First-principles data

r2SCAN predicts that Ba2Co2Ge2C [P-1] has a resistivity–mean free path product along the worst axis of 62.8 ×10⁻¹⁶ Ω m².

r2SCAN predicts that Ti3Fe2Pd2As4 [Pm] has a resistivity–mean free path product along the worst axis of 107 ×10⁻¹⁶ Ω m² and a spin polarisation of the current of -37 %.

r2SCAN predicts that Sr2IrB10 [Pbam] has a resistivity–mean free path product along the worst axis of 44.5 ×10⁻¹⁶ Ω m².

r2SCAN gives CuMgInF6 [P42nm] a resistivity–mean free path product along the worst axis of 464 ×10⁻¹⁶ Ω m².

r2SCAN gives Sc2V2Ge2N [I4/mmm] a resistivity–mean free path product along the worst axis of 53.9 ×10⁻¹⁶ Ω m².

r2SCAN+rVV10 predicts that RbYCuSe3 [P21/m] has a resistivity–mean free path product along the worst axis of 185 ×10⁻¹⁶ Ω m².

r2SCAN predicts that MgPd8Cu2 [C2/m] has a resistivity–mean free path product along the worst axis of 17.6 ×10⁻¹⁶ Ω m².

r2SCAN predicts that AuP2 [C2/c] has a resistivity–mean free path product along the worst axis of 26.4 ×10⁻¹⁶ Ω m².

r2SCAN predicts that VPt8Zn2 [C2/m] has a resistivity–mean free path product along the worst axis of 22.5 ×10⁻¹⁶ Ω m².

r2SCAN gives Mg2Zn2Ga3 [C2/m] a resistivity–mean free path product along the worst axis of 16.3 ×10⁻¹⁶ Ω m².

r2SCAN gives RbAu4In2 [I4/mcm] a resistivity–mean free path product along the worst axis of 28.5 ×10⁻¹⁶ Ω m².

r2SCAN predicts that ScRh6P4 [P-6] has a resistivity–mean free path product along the worst axis of 61.1 ×10⁻¹⁶ Ω m².

r2SCAN gives YPdGa [Pnma] a resistivity–mean free path product along the worst axis of 25.0 ×10⁻¹⁶ Ω m².

r2SCAN predicts that Mg2Ir2In [P4/mbm] has a resistivity–mean free path product along the worst axis of 59.1 ×10⁻¹⁶ Ω m².

r2SCAN predicts that Tl3Mn2ScSe6 [C2/m] has a resistivity–mean free path product along the worst axis of 60.9 ×10⁻¹⁶ Ω m² and a spin polarisation of the current of 52 %.

r2SCAN predicts that Y2CuIn8 [P4/mmm] has a resistivity–mean free path product along the worst axis of 20.8 ×10⁻¹⁶ Ω m².

r2SCAN gives Sr3Pt2Sn4 [C2/m] a resistivity–mean free path product along the worst axis of 41.9 ×10⁻¹⁶ Ω m².

r2SCAN predicts that In14BiSb [Amm2] has a resistivity–mean free path product along the worst axis of 18.2 ×10⁻¹⁶ Ω m².

r2SCAN gives RbMgZnF6 [Imma] a resistivity–mean free path product along the worst axis of 75.7 ×10⁻¹⁶ Ω m² and a spin polarisation of the current of -100 %.

r2SCAN gives NbNi4B2 [Cmmm] a resistivity–mean free path product along the worst axis of 8.49 ×10⁻¹⁶ Ω m² and a spin polarisation of the current of 1 %.

r2SCAN predicts that PtSeCl [P42/mmc] has a resistivity–mean free path product along the worst axis of 223 ×10⁻¹⁶ Ω m².

r2SCAN predicts that BaIn4 [P-1] has a resistivity–mean free path product along the worst axis of 48.9 ×10⁻¹⁶ Ω m².

r2SCAN predicts that Sc3PtIn3Ge2 [P-62m] has a resistivity–mean free path product along the worst axis of 24.8 ×10⁻¹⁶ Ω m².

r2SCAN gives Sr5Pt2Sn [I4/mcm] a resistivity–mean free path product along the worst axis of 47.0 ×10⁻¹⁶ Ω m².